Simulation summary

[DFT-r2SCAN] LiC2HO2 in P-1: cell volume = 116.8 Å³, number of atoms in the cell = 12
[LAK] ordered Sn₀.₅Ge₀.₅C₂ in P3m1: unit-cell volume (6 atoms) = 70.84 Å³
[r2SCAN+rVV10] spherocobaltite (cobalt(II) carbonate): cell volume (hexagonal axes) = 274.2 Å³, number of atoms in the cell = 30
[HSE06+D3(BJ)] TaZr₂S₅Se in P3m1: conventional cell volume = 184.3 Å³, number of formula units Z = 1
[DFT-PBEsol] Sr₃NBi in Pm3̄m: volume of the conventional unit cell = 138.9 Å³, number of atoms in the cell = 5, volume per atom = 27.79 Å³
[DFT-r2SCAN] AgTiO(PO₄) (silver titanyl phosphate) in C2/c: conventional cell volume (Z = 4) = 373.4 Å³, volume per atom = 11.67 Å³
[PET-OMat-S (machine-learned potential)] cadmium zinc oxide (CdZnO₂) in Pmc2₁: volume of the conventional unit cell = 116.5 Å³, number of formula units Z = 2
[r2SCAN+rVV10] indium gallium selenide (InGaSe) in P3̄m1: conventional cell volume = 155.2 Å³, number of formula units Z = 2
[DFT-r2SCAN] Zr-Nb-Fe compound Zr₃NbFe₄ in P4/mmm: unit cell volume = 125.8 Å³, number of formula units Z = 1
[rev-vdW-DF2] CuBiNH in R3m: volume of the conventional unit cell (hexagonal axes, 12 atoms) = 165.8 Å³, volume per atom = 13.81 Å³
[SevenNet-l3i5 (machine-learned potential)] B2 IrAl: unit cell volume (Z = 1) = 27.46 Å³
[PET-OMat-S (machine-learned potential)] In₄PAsSb₂ in R3m: cell volume (hexagonal axes, 24 atoms) = 773.0 Å³
[r2SCAN+rVV10] Pt3S2Se4 in P3m1: unit cell volume = 182.8 Å³, number of formula units Z = 1
[CAM-B3LYP] La2ScAlO6 in C2/m: cell volume = 241.9 Å³, number of formula units Z = 2
[DFT (LDA)] AgAl3 in I4/mmm: volume of the unit cell = 128.4 Å³, number of atoms in the cell = 8, volume per atom = 16.05 Å³
[DFT-r2SCAN] zirconium niobium nitride (Zr₆NbN₈) in Cm: unit cell volume (Z = 2) = 373.2 Å³